Calculated properties

r2SCAN with dielectric-dependent hybrid r2SCAN band edges run on SiO2/Si (001) insulator-semiconductor interface, graded model (remark: the glass was annealed by switching bonds; doubtful; this method missed its lab check) finished: internal photoemission barrier = 4.26 eV